## MoTi2Mg (110) surface [P4/mmm], 6.8 Å thick
r²SCAN+rVV10 results
work function: 4.3 eV

## SnCuBi2S5 (001) surface [Cmc2_1], terminated by S over Bi
r2SCAN results
work function: 4.3 eV

## CoFe5 (010) surface [Cmmm]
r2SCAN results
work function: 4.9 eV

## AlPd5Si (001) surface [P4/mmm], terminated by PdAl over 2 Pd
r2SCAN results
work function: 4.5 eV